monoclinic Cu4Zn2Sn2SeS7 (space group Pm, #6) by r²SCAN => average bond length from S to its 4 closest atoms 2.347 angstrom, average bond length from Se to its 4 closest atoms 2.468 angstrom